Au3Si2Y (#12); r²SCAN; energy above hull: 27 meV/atom; cohesive energy: 4.46 eV/atom; states at Fermi level: 0.32 per eV per atom; unenhanced Sommerfeld coefficient: 4.56 mJ/(mol K²); density: 10.79 g/cm³; formation energy with spin-orbit coupling: -0.525 eV/atom
Cu2HgSnTeSe3 (Cm); r²SCAN+rVV10; energy above hull: 30 meV/atom; cohesive energy: 3.16 eV/atom; states at Fermi level: 0.017 per eV per atom; unenhanced Sommerfeld coefficient: 0.32 mJ/(mol K²); density: 6.58 g/cm³; formation energy with spin-orbit coupling: -0.273 eV/atom
Cu2Pd6Sn (#12); r²SCAN; energy above hull: 36 meV/atom; cohesive energy: 4.21 eV/atom; states at Fermi level: 0.40 per eV per atom; unenhanced Sommerfeld coefficient: 8.46 mJ/(mol K²); density: 11.07 g/cm³; formation energy with spin-orbit coupling: -0.245 eV/atom
AmAs2Li3 (#164); r²SCAN; energy above hull: 0.0 meV/atom; cohesive energy: 3.13 eV/atom; states at Fermi level: 0.52 per eV per atom; unenhanced Sommerfeld coefficient: 7.32 mJ/(mol K²); density: 6.29 g/cm³; formation energy with spin-orbit coupling: -1.027 eV/atom
rock-salt niobium carbide (NbC); r²SCAN; energy above hull: 7 meV/atom; cohesive energy: 7.66 eV/atom; states at Fermi level: 0.35 per eV per atom; unenhanced Sommerfeld coefficient: 1.66 mJ/(mol K²); density: 7.74 g/cm³; vs experiment: cohesive energy = 8.33 eV per atom, Sommerfeld coefficient = 2.84 mJ/(mol K²) (nearly stoichiometric composition), density = 7780 kg/m³ (298 K)
V4FeIr5 (P4/mmm); r²SCAN; energy above hull: 58 meV/atom; cohesive energy: 6.38 eV/atom; states at Fermi level: 0.76 per eV per atom; unenhanced Sommerfeld coefficient: 17.9 mJ/(mol K²); density: 14.82 g/cm³; formation energy with spin-orbit coupling: -0.480 eV/atom
BiN4U3 (#123); r²SCAN; energy above hull: 0.0 meV/atom; cohesive energy: 6.23 eV/atom; states at Fermi level: 0.33 per eV per atom; unenhanced Sommerfeld coefficient: 6.16 mJ/(mol K²); density: 11.94 g/cm³; formation energy with spin-orbit coupling: -1.564 eV/atom
CaLa12Ni6 (#204); r²SCAN; energy above hull: 22 meV/atom; cohesive energy: 4.24 eV/atom; states at Fermi level: 1.33 per eV per atom; unenhanced Sommerfeld coefficient: 59.7 mJ/(mol K²); density: 6.07 g/cm³
Al2Cu5Zn (#141); r²SCAN; energy above hull: 23 meV/atom; cohesive energy: 3.70 eV/atom; states at Fermi level: 0.21 per eV per atom; unenhanced Sommerfeld coefficient: 4.00 mJ/(mol K²); density: 7.34 g/cm³
CaCoNiSi2 (#119); r²SCAN; energy above hull: 2 meV/atom; cohesive energy: 4.76 eV/atom; states at Fermi level: 0.44 per eV per atom; unenhanced Sommerfeld coefficient: 5.20 mJ/(mol K²); density: 4.71 g/cm³
AuBaGe (#194); r²SCAN; energy above hull: 35 meV/atom; cohesive energy: 3.84 eV/atom; states at Fermi level: 0.77 per eV per atom; unenhanced Sommerfeld coefficient: 5.46 mJ/(mol K²); density: 7.98 g/cm³; formation energy with spin-orbit coupling: -0.735 eV/atom
YPt2Sn (Cmcm); r²SCAN; energy above hull: 48 meV/atom; cohesive energy: 5.72 eV/atom; states at Fermi level: 0.31 per eV per atom; unenhanced Sommerfeld coefficient: 2.96 mJ/(mol K²); density: 12.3 g/cm³; formation energy with spin-orbit coupling: -1.000 eV/atom
P3Pd7 (#148); r²SCAN; energy above hull: 5 meV/atom; cohesive energy: 4.39 eV/atom; states at Fermi level: 0.35 per eV per atom; unenhanced Sommerfeld coefficient: 8.2 mJ/(mol K²); density: 9.42 g/cm³; vs experiment: P3Pd7 (rhombohedral, R3): density = 9.53 g/cm³ (X-ray density, X-ray diffraction)
Al2NiRh (#123); r²SCAN; energy above hull: 24 meV/atom; cohesive energy: 5.22 eV/atom; states at Fermi level: 0.39 per eV per atom; unenhanced Sommerfeld coefficient: 3.68 mJ/(mol K²); density: 7.15 g/cm³
C15 Laves phase GdRu2 (Fd-3m); r²SCAN; energy above hull: 0.0 meV/atom; cohesive energy: 5.79 eV/atom; states at Fermi level: 0.98 per eV per atom; unenhanced Sommerfeld coefficient: 6.93 mJ/(mol K²); density: 10.96 g/cm³
Al2CRhTa3 (#227); r²SCAN; energy above hull: 0.0 meV/atom; cohesive energy: 7.08 eV/atom; states at Fermi level: 0.31 per eV per atom; unenhanced Sommerfeld coefficient: 5.18 mJ/(mol K²); density: 11.85 g/cm³; formation energy with spin-orbit coupling: -0.787 eV/atom
CuMgRh2Sc4 (#166); r²SCAN; energy above hull: 49 meV/atom; cohesive energy: 4.64 eV/atom; states at Fermi level: 0.69 per eV per atom; unenhanced Sommerfeld coefficient: 12.96 mJ/(mol K²); density: 5.51 g/cm³
MgPt4Si3Sr2 (#115); r²SCAN; energy above hull: 52 meV/atom; cohesive energy: 5.16 eV/atom; states at Fermi level: 0.54 per eV per atom; unenhanced Sommerfeld coefficient: 12.6 mJ/(mol K²); density: 9.34 g/cm³; formation energy with spin-orbit coupling: -0.940 eV/atom
AgAs4Au3Sr2 (#115); r²SCAN; energy above hull: 92 meV/atom; cohesive energy: 3.38 eV/atom; states at Fermi level: 0.36 per eV per atom; unenhanced Sommerfeld coefficient: 8.5 mJ/(mol K²); density: 8.78 g/cm³; formation energy with spin-orbit coupling: -0.569 eV/atom
La4SrTe5 (#139); r²SCAN+rVV10; energy above hull: 15 meV/atom; cohesive energy: 5.00 eV/atom; states at Fermi level: 0.61 per eV per atom; unenhanced Sommerfeld coefficient: 14.4 mJ/(mol K²); density: 6.22 g/cm³; formation energy with spin-orbit coupling: -1.860 eV/atom
GaIrMo (#107); r²SCAN; energy above hull: 85 meV/atom; cohesive energy: 5.50 eV/atom; states at Fermi level: 0.66 per eV per atom; unenhanced Sommerfeld coefficient: 4.65 mJ/(mol K²); density: 13.65 g/cm³; formation energy with spin-orbit coupling: -0.287 eV/atom
Cu3MgZn2 (#194); r²SCAN; energy above hull: 53 meV/atom; cohesive energy: 2.82 eV/atom; states at Fermi level: 0.22 per eV per atom; unenhanced Sommerfeld coefficient: 3.12 mJ/(mol K²); density: 7.04 g/cm³
Al2CoFePt2Ti2 (#115); r²SCAN; energy above hull: 0.0 meV/atom; cohesive energy: 5.48 eV/atom; states at Fermi level: 0.36 per eV per atom; unenhanced Sommerfeld coefficient: 6.88 mJ/(mol K²); density: 9.74 g/cm³; formation energy with spin-orbit coupling: -0.818 eV/atom
Ca3In2Zn9 (#71); r²SCAN; energy above hull: 56 meV/atom; cohesive energy: 2.02 eV/atom; states at Fermi level: 0.38 per eV per atom; unenhanced Sommerfeld coefficient: 12.5 mJ/(mol K²); density: 5.72 g/cm³
Ge10Ir4Tb5 (#127); r²SCAN (remark: 4f levels left out); energy above hull: 8 meV/atom; states at Fermi level: 0.34 per eV per atom; unenhanced Sommerfeld coefficient: 15.4 mJ/(mol K²); density: 10.44 g/cm³; formation energy with spin-orbit coupling: -0.848 eV/atom
Ca2Li2O10Ta3 (#139); r²SCAN; energy above hull: 58 meV/atom; cohesive energy: 6.54 eV/atom; states at Fermi level: 0.15 per eV per atom; unenhanced Sommerfeld coefficient: 6.1 mJ/(mol K²); density: 6.48 g/cm³; formation energy with spin-orbit coupling: -3.036 eV/atom
ScTe8Ti4 (#166); r²SCAN+rVV10; energy above hull: 49 meV/atom; cohesive energy: 4.30 eV/atom; states at Fermi level: 0.42 per eV per atom; unenhanced Sommerfeld coefficient: 13.0 mJ/(mol K²); density: 5.88 g/cm³; formation energy with spin-orbit coupling: -0.921 eV/atom
Fe6AlSi (Cmmm); r²SCAN; energy above hull: 11 meV/atom; cohesive energy: 4.72 eV/atom; states at Fermi level: 0.40 per eV per atom; unenhanced Sommerfeld coefficient: 7.60 mJ/(mol K²); density: 6.85 g/cm³
Au6CuMg5 (#71); r²SCAN; energy above hull: 12 meV/atom; cohesive energy: 3.26 eV/atom; states at Fermi level: 0.27 per eV per atom; unenhanced Sommerfeld coefficient: 7.4 mJ/(mol K²); density: 11.18 g/cm³; formation energy with spin-orbit coupling: -0.522 eV/atom
GaMg2Ni3 (#166); r²SCAN; energy above hull: 0.0 meV/atom; cohesive energy: 3.70 eV/atom; states at Fermi level: 0.38 per eV per atom; unenhanced Sommerfeld coefficient: 5.34 mJ/(mol K²); density: 6.02 g/cm³
Ce4Pt3Ru (#25); r²SCAN; energy above hull: 27 meV/atom; cohesive energy: 5.91 eV/atom; states at Fermi level: 1.64 per eV per atom; unenhanced Sommerfeld coefficient: 30.88 mJ/(mol K²); density: 11.06 g/cm³; formation energy with spin-orbit coupling: -0.979 eV/atom
Au2Bi4Rh (#12); r²SCAN+rVV10; energy above hull: 83 meV/atom; cohesive energy: 3.40 eV/atom; states at Fermi level: 0.48 per eV per atom; unenhanced Sommerfeld coefficient: 7.98 mJ/(mol K²); density: 12.81 g/cm³; formation energy with spin-orbit coupling: 0.035 eV/atom